NiSc2O3(O2) [C2/c] by r2SCAN+U -> magnetic moment 0.00 μB per formula unit
Au₂RuO₃ (gold ruthenium oxide) [No. 6] by DFT (r2SCAN) -> total magnetic moment 0.22 μB per formula unit